Calculations on the Sc2GaP(101) surface in Cmcm, No. 63 with r2SCAN meta-GGA yield a γ_surf of 1.03 J/m2. With r2SCAN meta-GGA, we obtain for Hf4As3P in P-3m1 a density of states at the Fermi energy of 0.26 per eV per atom. Calculations on Mg14ZnSb in Amm2, No. 38 with r2SCAN meta-GGA yield a shortest Mg–Zn distance of 3.05 Å, a shortest Mg–Sb distance of 3.08 Å and a closest Mg–Mg contact distance of 3.09 Å. Calculations on Nb2Ir2GaSb in I-42d, No. 122 (T = 300 K) with r2SCAN meta-GGA yield a phonon frequency below which 50% of the heat is carried for a grain size of 100 nm of 89 cm^-1 and a phonon frequency below which 90% of the heat is carried for a grain size of 100 nm of 167 cm^-1. Calculations on KEuGeS4 in P21 with rVV10 yield a spin moment at the Eu site of 6.36 μ_B. With GGA-PBEsol, we obtain for RbCa3ZnPAs2 in Pmm2, No. 25 (remark: doubtful: the gap is so narrow that the bands may be inverted) a harmonic mean of the directional hole effective masses of 0.564 m0. With r²SCAN+rVV10, we obtain for Cs3Re3S4I4 in Fm-3m a Vzz(Cs) of -2.28 ×10²¹ V/m², an electric field gradient asymmetry η at the cesium nucleus of 0.10, a Cs quadrupolar coupling constant CQ (absolute value) of 0.189 MHz, a highest-frequency Cs NQR line of 0.041 MHz, a Vzz(Re) of 4.55 ×10²¹ V/m² and an electric field gradient asymmetry η at the rhenium nucleus of 0.00. With r2SCAN meta-GGA, we obtain for the LaYS3(10-1) surface in P21/m, No. 11 (S (out of LaS) termination above S, Y, La (out of LaS) and S) a γ_surf of 0.81 J/m2. With r2SCAN meta-GGA, we obtain for ScZrGa in P63/mmc, No. 194 (remark: metallic, and in good metals electrons carry most of the heat) a K/G of 1.89, a longitudinal speed of sound of 5.24 km s⁻¹, a sound velocity vT (shear mode) of 2.92 km s⁻¹, an average sound velocity of 3.25 km s⁻¹, a Debye characteristic temperature of 356 K and an amorphous limit of the lattice thermal conductivity of 0.83 W m-1 K-1. Calculations on substitutional S on the O site in B4 ZnO with HSE06 hybrid DFT (remark: the host may rearrange around S_O(+2)) yield a metastable charge-state transition level (2+/1+) referenced to the VBM of 0.19 eV and a metastable charge-state transition level (2+/1+) under the CBM of 2.34 eV. Calculations on C8H5KO4 in Pca21, No. 29 with r²SCAN+rVV10 shifted to the HSE06 gap yield a direct absorption edge (α = 1 μm⁻¹) of 4.70 eV, a calculated energy difference ΔE (absorption onset minus band gap) of 0.02 eV, a direct absorption edge (α = 10 μm⁻¹) of 4.77 eV, a coefficient of direct absorption for 589 nm light of 0.00 per μm and an ideal PCE at 0.5 μm absorber thickness (direct transitions only) of 0.0 %. Calculations on a vacancy on the Fe sublattice in FePS in P21/c, No. 14 with r²SCAN with HSE06 band edges (remark: further charges may be stable) yield a number of unpaired spins in charge state +3 of 1, a number of unpaired spins in charge state +2 of 0.00, a number of unpaired spins in charge state +1 of 1 and a number of unpaired spins in charge state 0 of 2. Calculations on the (11-20) surface of KSrSb in P63/mmc (11.5 Å film) with rev-vdW-DF2 (remark: doubtful: it includes the strain energy of another functional's geometry) yield a γ_surf of 0.56 J/m2. With r²SCAN shifted to the HSE06 gap, we obtain for LaAgTa2O7 in I-4m2 a refractive index in the long-wavelength limit of 2.03, a high-frequency relative permittivity of 4.10, a n(589 nm) of 2.07, a static electronic birefringence of 0.107, a birefringence at a wavelength of 589 nm of 0.117 and an Abbe coefficient of 32. Calculations on Ra2AmReO6 in Fm-3m, No. 225 with r2SCAN meta-GGA yield a calculated electronic band gap of 0.00 eV. Calculations on NaCl-type ThS with r2SCAN meta-GGA yield a total magnetic moment per atom of 0.00 μB per atom.